Computed values

At the r2SCAN+U level, Co1 O6 Ru1 Sr3 in C2/c, no. 15 shows a conduction-band effective mass of 6.70 m_e.
At the r²SCAN level, Cu3 F8 in P2₁/c, no. 14 shows a conduction-band effective mass of 5.90 m_e.